First-principles data

PBEsol predicts that InAlAg$_{2}$Te$_{4}$ (space group #82) (remark: doubtful) has an average ε$_{∞}$ of 11.19 and a mean long-wavelength refractive index of 3.346. r2SCAN+rVV10 gives VCr$_{2}$InS$_{6}$ (space group #148) a ρ$_{calc}$ of 4.08 g cm⁻³ and a cohesive energy (E$_{coh}$) of 4.37 eV per atom. r2SCAN gives B$_{2}$C$_{2}$O$_{7}$ (space group #155) a net magnetization of 0.00 μ_B/atom. r2SCAN+rVV10, with polar phonons by Feynman's polaron gives Rb$_{2}$P$_{3}$ (space group #69) an electron large-polaron effective mass of 0.805 mₑ and a hole large-polaron effective mass of 1.136 mₑ.